Compound	Space group	Method	Result
Pr2 Rh3 Si1	R-3m, #166	r²SCAN	unit cell volume (hexagonal axes) 330.3 Å³; number of formula units Z 3; volume per atom 18.35 Å³
Cs1 F5 Na1 Nb1 O1	Pbcn, #60	r²SCAN	unit cell volume 1238 Å³; number of atoms in the cell 72
C1 In1 Ta3	Cmcm, #63	GGA-PBEsol	unit cell volume 315.1 Å³; number of atoms in the cell 20
Ag8 Lu1 Na1 Sb4	C2/m, #12	PET-OMAD-S (machine-learned potential)	unit cell volume 579.1 Å³; number of atoms in the cell 28